First-principles data

Calculations on TiCuSn [No. 139] with DFT (r2SCAN) yield a width of the hyperbolic frequency range of 0.00 eV and a mean imaginary part of the interband dielectric function from 800 to 2500 nm of 26.

With DFT (r2SCAN), we obtain for Mg₄Cu₂Zn [No. 166] a width of the hyperbolic frequency range of 0.00 eV and a mean imaginary part of the interband dielectric function from 800 to 2500 nm of 40.

With DFT (r2SCAN), we obtain for SrCa5Zn4 [P4/mmm] a width of the hyperbolic frequency range of 0.00 eV and a mean imaginary part of the interband dielectric function from 800 to 2500 nm of 18.

With DFT (r2SCAN), we obtain for Ni5RhIn3Sn3 [Pmm2] a width of the hyperbolic frequency range of 0.00 eV and a mean imaginary part of the interband dielectric function from 800 to 2500 nm of 29.

With DFT (r2SCAN), we obtain for La₂CuZn₅ [No. 63] a width of the hyperbolic frequency range of 0.00 eV and a mean imaginary part of the interband dielectric function from 800 to 2500 nm of 53.

Calculations on LaZrCu [No. 63] with DFT (r2SCAN) yield a width of the hyperbolic frequency range of 0.00 eV and a mean imaginary part of the interband dielectric function from 800 to 2500 nm of 42.

With DFT (r2SCAN), we obtain for Sr₂Mg₆Zn [No. 12] a width of the hyperbolic frequency range of 0.00 eV and a mean imaginary part of the interband dielectric function from 800 to 2500 nm of 50.

Calculations on CaCu [No. 166] with r²SCAN+rVV10 yield a width of the hyperbolic frequency range of 0.00 eV and a mean imaginary part of the interband dielectric function from 800 to 2500 nm of 25.

Calculations on MgCu₃ [No. 194] with DFT (r2SCAN) yield a width of the hyperbolic frequency range of 0.00 eV and a mean imaginary part of the interband dielectric function from 800 to 2500 nm of 27.

Calculations on Ti₃MoAl [No. 63] with DFT (r2SCAN) yield a width of the hyperbolic frequency range of 0.00 eV and a mean imaginary part of the interband dielectric function from 800 to 2500 nm of 51.

Calculations on YNiZn [Pnma] with DFT (r2SCAN) yield a width of the hyperbolic frequency range of 0.00 eV and a mean imaginary part of the interband dielectric function from 800 to 2500 nm of 43.

Calculations on La₂Al₃Ge [No. 25] with DFT (r2SCAN) yield a width of the hyperbolic frequency range of 0.00 eV and a mean imaginary part of the interband dielectric function from 800 to 2500 nm of 20.

Calculations on Sr₃Mg₂In₃ [No. 63] with DFT (r2SCAN) yield a width of the hyperbolic frequency range of 0.00 eV and a mean imaginary part of the interband dielectric function from 800 to 2500 nm of 28.

With DFT (r2SCAN), we obtain for Nb₂Ni₉Au [No. 123] a width of the hyperbolic frequency range of 0.00 eV and a mean imaginary part of the interband dielectric function from 800 to 2500 nm of 56.

With DFT (r2SCAN), we obtain for SrScIrO₆ [No. 149] a width of the hyperbolic frequency range of 0.00 eV and a mean imaginary part of the interband dielectric function from 800 to 2500 nm of 1.9.

With DFT (r2SCAN), we obtain for YPt2Zn9 [I41/amd] a width of the hyperbolic frequency range of 0.00 eV and a mean imaginary part of the interband dielectric function from 800 to 2500 nm of 54.

Calculations on TaNb₂Mn [No. 139] with DFT (r2SCAN) yield a width of the hyperbolic frequency range of 0.00 eV and a mean imaginary part of the interband dielectric function from 800 to 2500 nm of 39.

With DFT (r2SCAN), we obtain for Ru₂NiSi [No. 123] a width of the hyperbolic frequency range of 0.00 eV and a mean imaginary part of the interband dielectric function from 800 to 2500 nm of 45.

With DFT (r2SCAN), we obtain for SrPd₂Zn₃ [No. 63] a width of the hyperbolic frequency range of 0.00 eV and a mean imaginary part of the interband dielectric function from 800 to 2500 nm of 42.

With DFT (r2SCAN), we obtain for Sc5Pd6Ga [Immm] a width of the hyperbolic frequency range of 0.00 eV and a mean imaginary part of the interband dielectric function from 800 to 2500 nm of 34.

Calculations on CaNiCu11 [C2/m] with DFT (r2SCAN) yield a width of the hyperbolic frequency range of 0.00 eV and a mean imaginary part of the interband dielectric function from 800 to 2500 nm of 42.

Calculations on CeCuGa3 [I4mm] with DFT (r2SCAN) yield a width of the hyperbolic frequency range of 0.00 eV and a mean imaginary part of the interband dielectric function from 800 to 2500 nm of 40.

With DFT (r2SCAN), we obtain for Mg₆PtAu₂ [No. 189] a width of the hyperbolic frequency range of 0.00 eV and a mean imaginary part of the interband dielectric function from 800 to 2500 nm of 44.

With DFT (r2SCAN), we obtain for Sc₅Ni₂Pd [No. 140] a width of the hyperbolic frequency range of 0.00 eV and a mean imaginary part of the interband dielectric function from 800 to 2500 nm of 46.

Calculations on YZr₃ [No. 63] with DFT (r2SCAN) yield a width of the hyperbolic frequency range of 0.00 eV and a mean imaginary part of the interband dielectric function from 800 to 2500 nm of 42.

With DFT (r2SCAN), we obtain for LaIrAl₃ [No. 107] a width of the hyperbolic frequency range of 0.00 eV and a mean imaginary part of the interband dielectric function from 800 to 2500 nm of 43.

Calculations on V3W2Mo3 [Immm] with DFT (r2SCAN) yield a width of the hyperbolic frequency range of 0.00 eV and a mean imaginary part of the interband dielectric function from 800 to 2500 nm of 38.

Calculations on Sr₂CaPd₉ [No. 166] with DFT (r2SCAN) yield a width of the hyperbolic frequency range of 0.00 eV and a mean imaginary part of the interband dielectric function from 800 to 2500 nm of 37.

Calculations on Au₂PbP₂ [No. 63] with DFT (r2SCAN) yield a width of the hyperbolic frequency range of 0.00 eV and a mean imaginary part of the interband dielectric function from 800 to 2500 nm of 26.

Calculations on La₅Ni₄ [No. 12] with DFT (r2SCAN) yield a width of the hyperbolic frequency range of 0.00 eV and a mean imaginary part of the interband dielectric function from 800 to 2500 nm of 47.

With DFT (r2SCAN), we obtain for CrFeRu₂ [No. 123] a width of the hyperbolic frequency range of 0.00 eV and a mean imaginary part of the interband dielectric function from 800 to 2500 nm of 56.

Calculations on LaPtZn [No. 187] with DFT (r2SCAN) yield a width of the hyperbolic frequency range of 0.00 eV and a mean imaginary part of the interband dielectric function from 800 to 2500 nm of 40.